Computed values

Formula & Symmetry & Functional & Result \\
\hline
ordered BeSn$_{0.5}$Ge$_{0.5}$P$_{0.5}$As$_{1.5}$ & P1 & r²SCAN & unit-cell volume 163.4 Å³; number of atoms in the cell 8 \\
PdNi$_2$Ge$_2$Si & P4mm & r²SCAN & cell volume V (Z = 1) 83.55 Å³ \\
Pb3SnO & Pm-3m & GGA-PBEsol & volume of the unit cell 125.0 Å³; number of atoms in the cell 5 \\
Ta$_5$V$_3$W$_2$Ru$_2$ & I4mm & r²SCAN & unit cell volume 376.1 Å³; number of formula units Z 2 \\
Ba$_2$Pd$_3$ & Cmcm & r²SCAN & unit-cell volume (Z = 4) 555.4 Å³ \\
AgInS2 & Pna21 & HSE06 & volume of the unit cell (Z = 4) 397.0 Å³ \\
Fe2Si3 & P-4c2 & PET-OMat-S+D3(BJ) (machine-learned potential) & cell volume 232.7 Å³; number of atoms in the cell 20 \\
KTi4C2O3 & P63/mmc & r²SCAN & unit cell volume 218.4 Å³; number of formula units Z 2 \\
InNiGe & F-43m & r²SCAN & unit cell volume 208.3 Å³; number of atoms in the cell 12 \\
Au$_3$Sb & Pnma & r²SCAN & unit cell volume (Z = 4) 332.0 Å³; volume per atom 20.75 Å³ \\
CoSi & F-43m & r²SCAN & unit-cell volume 128.9 Å³; number of atoms in the cell 8; volume per atom 16.11 Å³ \\
LiLa$_2$FeO$_6$ & R-3 & r²SCAN & unit cell volume (hexagonal axes, Z = 3) 336.3 Å³ \\
Sc3CoGeSi & Pnma & GGA-PBE & unit cell volume 437.8 Å³; number of formula units Z 4 \\
ordered YSc$_{0.5}$Al$_{0.5}$N$_2$ & R-3m & PET-OMAD-S (machine-learned potential) & cell volume (hexagonal axes) 287.2 Å³; number of atoms in the cell 24 \\
ScGaN$_2$ & P3m1 & PET-OMat-S (machine-learned potential) & conventional cell volume 105.6 Å³; number of formula units Z 2; volume per atom 13.21 Å³ \\
LuBe$_{13}$ & Fm-3c & r²SCAN & unit cell volume 1029 Å³; number of atoms in the cell 112 \\